Q: What does HSE06+D3 give for tetragonal CsO₂ in I4/mmm, No. 139?
A: The formation energy is -0.9 eV/atom.
In the lab, CsO2 (I4/mmm) shows a formation enthalpy of -286.2 kJ/mol (single crystal, 298 K).

Q: What does r²SCAN give for Li2CrS3 in C2/c?
A: The nearest neighbours (Cr–S) is 2.37 Å and the nearest neighbours (Li–S) is 2.47 Å.

Q: What does r2SCAN shifted to the HSE06 gap give for monoclinic CaZn₂(AsO₄)₂·4H₂O in Pc, No. 7?
A: The onset of direct absorption at 1 per μm is 5.67 eV, the calculated onset above band gap is 0.36 eV, the onset of direct absorption at 10 per μm is 6.02 eV, the direct absorption at 589 nm is 0.00 per μm and the efficiency of an ideal solar cell 0.5 μm thick by direct absorption is 0.0 %.

Q: What does PBEsol+DMFT give for monoclinic MnBaSO in P2₁/m, No. 11 (lattice fixed to that of BaCoSO)?
A: The largest lasting moment of a d shell in the paramagnet is 4.722 μB and the largest instantaneous moment of a d shell is 4.751 μB.

Task: estimate the r²SCAN result for monoclinic AuAg₃Sr₂ in Cm, No. 8.
Answer: interband ε2 (0.5 eV) 57, interband ε2 (0.75 eV) 31, interband ε2 (1 eV) 18, interband ε2 (1.25 eV) 15, interband ε2 (1.5 eV) 17 and interband ε2 (2 eV) 16

Q: What does HSE give for the point defect Auᵢ in B1 MgO (remark: further charges may be stable)?
A: The transition level above valence band (+3/+2) is 0.86 eV, the transition level below conduction band (+3/+2) is 5.69 eV, the transition level above valence band (+2/+1) is 0.90 eV, the transition level below conduction band (+2/+1) is 5.64 eV, the transition level above valence band (+1/0) is 5.20 eV and the transition level below conduction band (+1/0) is 1.34 eV.

Q: What does r²SCAN give for the dilute limit of Si doping in rhombohedral Al₂Hf₅C₃ in R3̄m, No. 166?
A: The heat of solution of Si on C's site is 1.28 eV, the heat of solution of Si on C's site at saturation is 2.92 eV and the change of volume by one atom of Si on C's site is 12.6 Å³.

Q: What does r2SCAN+rVV10 give for InVO₄(010)/CuScO₂(101̄0)?
A: The work of separation is 1.30 J/m², the shortest distance across is 1.88 Å and the interface dipole is 1.80 eV.

Task: estimate the r²SCAN result for monoclinic Sn₄Pd₂Ba₃ in C2/m, No. 12.
Answer: electrons per atom (filled shells, Ba 5p) 6.0, band centre from the Fermi level (filled shells, Ba 5p) -13.75 eV, electrons per atom (filled shells, Pd 4d) 9.5, band centre from the Fermi level (filled shells, Pd 4d) -2.72 eV, electrons per atom (filled shells, Sn 5s) 1.6 and band centre from the Fermi level (filled shells, Sn 5s) -7.14 eV

Q: What does HSE give for orthorhombic CdZn₂Te₃ in Cmc2₁, No. 36?
A: The lowest optical phonon at the zone centre (negative if imaginary) is 37.44 cm⁻¹.

Q: What does r2SCAN+U give for orthorhombic V₂MnSbO₈ in Cmmm, No. 65?
A: The elastic constant (C44) is 38.4 GPa, the elastic constant (C55) is 121 GPa and the elastic constant (C66) is 62.5 GPa.

Q: What does r2SCAN+rVV10 and r2SCAN give for 2H-MoSe₂ in P6₃/mmc, No. 194?
A: The strongest infrared line is 287 cm-1, the strongest infrared line's intensity is 83.1 km/mol, the total infrared intensity is 90.1 km/mol and the highest polar longitudinal frequency is 355 cm-1.

Task: estimate the r²SCAN result for baddeleyite-type NbON.
Answer: lattice thermal conductivity along a at 300 K by the Boltzmann equation in r2SCAN 19.34 W/(m K), lattice thermal conductivity along b at 300 K by the Boltzmann equation in r2SCAN 20.49 W/(m K), lattice thermal conductivity along c at 300 K by the Boltzmann equation in r2SCAN 19.18 W/(m K), free path beyond which half of the heat is carried at 300 K by the Boltzmann equation in r2SCAN 51.9 nm, mean lattice thermal conductivity with one isotope of each element at 300 K by the Boltzmann equation in r2SCAN 19.73 W/(m K) and share of the heat-carrying phonons' scattering that is by four-phonon collisions at 300 K by the Boltzmann equation in r2SCAN 2.5 %

Q: What does r2SCAN+U+rVV10 give for trigonal Mn₂Tl₃RbCl₉ in P3̄m1, No. 164?
A: The plasma frequency is 0.85 eV, the rms Fermi velocity is 2.41 ×10⁵ m/s, the resistivity times mean free path is 167 ×10⁻¹⁶ Ω m², the lowest plasma frequency is 0.11 eV, the highest plasma frequency is 1.04 eV and the resistivity times mean free path along best axis is 112 ×10⁻¹⁶ Ω m².

Q: What does r²SCAN give for orthorhombic FeCoS₃ in Cmc2₁, No. 36?
A: The largest spin moment within a sphere is 0.95 μB and the best other order less best altermagnet is -31 meV per magnetic atom.

Task: estimate the r²SCAN result for orthorhombic HfAs₂ in Pnma, No. 62.
Answer: formation energy -0.8 eV/atom

Q: What does r²SCAN give for hexagonal Eu₆BaH₂Si₃B₆O₂₆ in P6mm, No. 183?
A: The density is 5.61 g/cm³.

Q: What does r²SCAN give for tetragonal Bi₂Ba₂O₅ in P4/mmm, No. 123 (remark: metallic, and in good metals electrons carry most of the heat)?
A: The bulk over shear modulus is 2.54, the longitudinal sound speed is 4.07 km/s, the transverse sound speed is 2.07 km/s, the mean sound speed is 2.32 km/s, the Debye temperature is 263 K and the minimum lattice thermal conductivity is 0.66 W/(m K).

Q: What does r2SCAN+rVV10 give for orthorhombic SnSr₂O₄ in Cmce, No. 64?
A: The density is 5.77 g/cm³, the energy above competing phases is -8 meV/atom and the cohesive energy is 5.40 eV/atom.

Task: estimate the LDA result for tetragonal SrB₂C₂ in I4/mcm, No. 140.
Answer: formation energy -0.3 eV/atom

Task: estimate the r²SCAN result for tetragonal Al₉Cu₂Y in I4₁/amd, No. 141.
Answer: absorption of a small sphere in water (400 to 700 nm) 8.3 μm²/μm³ and absorption of a small sphere in water (700 to 1350 nm) 1.8 μm²/μm³

Task: estimate the r²SCAN result for tetragonal Zn₄Li₃AsS₈ in P4̄, No. 81.
Answer: magnetic moment 0.0 μB/atom

Task: estimate the r²SCAN result for Hf2CN in P63/mmc.
Answer: resistivity from phonons at 300 K (in the basal plane) 38.20 μΩ cm, resistivity from phonons at 300 K (along c) 32.34 μΩ cm, electron-phonon coupling constant λ 0.762 and electrons' mean free path at 300 K 3.579 nm

Q: What does r2SCAN+rVV10 give for monoclinic Zn₃BiO₃F₅ in P2/m, No. 10?
A: The magnetic moment is 0.0 μB/atom.